DFT results

Hf2ZrNi4Bi2Sb2 in I-42m; r2SCAN shifted to the HSE06 gap; computed onset above band gap: 0.72 eV; onset of direct absorption at 10 per μm: 1.60 eV; direct absorption at 589 nm: 61 per μm; efficiency of an ideal solar cell 0.5 μm thick by direct absorption: 10.5 %
Ac6ReO12 in R-3; r2SCAN; energy above hull: 41 meV/atom; cohesive energy: 6.57 eV/atom; density: 8.64 g/cm³; formation energy with spin-orbit coupling: -3.263 eV/atom
La5As4O in I4; r2SCAN+rVV10; volume: 27 Å³ per atom
BaNdInO4 in P2_1/c; HSE06 (remark: 4f levels left out); computed band gap: 4.2 eV
SrCaNi(PO4)2(01-1) surface in P-1, top layer 2 O, then O; r2SCAN+U; surface energy: 0.5 J/m²
RbNaLi2Te2 in P4mm; PBEsol; density: 3.551 g/cm³; mean distance to the nearest neighbour: 2.990 Å; lattice constant a: 4.641 Å; lattice constant c: 8.195 Å; mean distance from the Te site to its 4 nearest neighbours: 2.817 Å
CaMg4Zn in Pmma; r2SCAN; permittivity at 633 nm (ε1): -23; permittivity at 633 nm (ε2): 18
Ba2BiInS5 in Cmc21; r2SCAN+rVV10; mean phonon frequency (Ba): 87 cm-1; mean phonon frequency (Bi): 81 cm-1; mean phonon frequency (In): 123 cm-1; mean phonon frequency (S): 207 cm-1
ZrRhAg2 in I4/mmm; BEEF-vdW; density of states within about 0.2 eV of the Fermi level: 0.301 states/eV per atom; mean Fermi velocity: 5.622 10⁵ m/s
SrLaPt in P4/mmm; r2SCAN; plasma frequency: 3.46 eV; rms Fermi velocity: 4.88 ×10⁵ m/s; resistivity times mean free path: 21.5 ×10⁻¹⁶ Ω m²; lowest plasma frequency: 2.88 eV; highest plasma frequency: 3.72 eV; resistivity times mean free path along best axis: 19.2 ×10⁻¹⁶ Ω m²
AgAlS2(110) covered by AlP(110), fit 2; r2SCAN+rVV10 with dielectric-dependent hybrid r2SCAN band edges (remark: this method missed its lab check); valence offset (film less substrate): 0.46 eV; conduction offset (film less substrate): -0.80 eV
RbSmO2(0001) covered by cubic GeTe(111); r2SCAN+rVV10 with HSE06 band edges (remark: 4f levels left out); valence offset (film less substrate): 0.45 eV; conduction offset (film less substrate): -4.16 eV